Computed values

formula  symmetry  theory  bulk modulus [GPa]
Ti3Ga3Al2  Pmmm  HSE06  119